- tetragonal Sr2PdCu3Ga4 [No. 115]: r2SCAN convex hull distance ΔE_hull 51 meV/atom, atomisation energy per atom 3.49 eV/atom, DOS(EF) 0.49 per eV per atom, Sommerfeld parameter γ from the bare DOS at EF 11.5 mJ/(mol K²), ρ 6.55 g/cm^3
- orthorhombic W2RhIr2B5 [No. 44]: r2SCAN convex hull distance ΔE_hull 12 meV/atom, atomisation energy per atom 7.03 eV/atom, DOS(EF) 0.29 per eV per atom, Sommerfeld parameter γ from the bare DOS at EF 6.8 mJ/(mol K²), ρ 14.27 g/cm^3, spin-orbit-corrected formation energy per atom -0.364 eV/atom
- rhombohedral YFe [No. 166]: r2SCAN+rVV10 convex hull distance ΔE_hull 170 meV/atom, atomisation energy per atom 4.47 eV/atom, DOS(EF) 0.86 per eV per atom, Sommerfeld parameter γ from the bare DOS at EF 4.06 mJ/(mol K²), ρ 5.22 g/cm^3
- tetragonal CrIr2Pt [No. 123]: r2SCAN convex hull distance ΔE_hull 56 meV/atom, atomisation energy per atom 6.08 eV/atom, DOS(EF) 0.75 per eV per atom, Sommerfeld parameter γ from the bare DOS at EF 7.08 mJ/(mol K²), ρ 18.64 g/cm^3, spin-orbit-corrected formation energy per atom -0.226 eV/atom
- MgLa3Ru [Pm-3m], -0.5% biaxial strain in the (001) plane: PBEsol+DMFT γel 8.110 mJ/(mol K²)
- theta-Al2O3: PBEsol mean linear expansion coefficient α at 300 K 4.245 ppm/K, Grüneisen constant γ at 300 K 0.858, heat capacity at 300 K under constant pressure 81.05 J/(mol K), entropy at 298.15 K 59.50 J/(mol K) [measured: Al2O3 (corundum, R-3c): heat capacity 79.5 J/(mol K) (298 K); Al2O3 (phase not stated): standard entropy 50.94 J/(mol K) (298 K); Al2O3 (sapphire, R-3c): linear thermal expansion coefficient 6.5 10⁻⁶/K (below 500 C); Al2O3 (α, rhombohedral, R-3c): Grüneisen parameter 1.32 (high-temperature value, thermal expansion)]
- tetragonal SrRhSn [No. 129]: PBEsol+DMFT γel 7.176 mJ/(mol K²)
- amorphous In56Sn20Mg19Si5 oxide: r2SCAN+rVV10 (remark: a learned potential made the glass) vibrational entropy at 300 K 2.44 k_B per atom, zero point energy EZP 66.4 meV/atom
- triclinic VP2S6 [No. 1]: r2SCAN+rVV10 CV,m at 50 K 36.9 J/(mol K), CV,m at 100 K 96.3 J/(mol K), CV,m at 200 K 161.1 J/(mol K), CV,m at 298 K 189.0 J/(mol K), CV,m at 600 K 214.2 J/(mol K), CV,m at 1000 K 220.5 J/(mol K)
- amorphous Ge33S37Se30: r2SCAN+rVV10 (remark: a learned potential made the glass) vibrational entropy at 300 K 4.13 k_B per atom, zero point energy EZP 36.8 meV/atom
- monoclinic AgRhF6 [No. 14]: r2SCAN CV,m at 50 K 43.2 J/(mol K), CV,m at 100 K 88.0 J/(mol K), CV,m at 200 K 141.6 J/(mol K), CV,m at 298 K 166.4 J/(mol K), CV,m at 600 K 189.6 J/(mol K), CV,m at 1000 K 196.0 J/(mol K)
- cubic Sr3Al2Si3O12 [No. 230]: r2SCAN, harmonic, at constant volume harmonic heat capacity CV at 298 K (r2SCAN) 338 J/(mol K)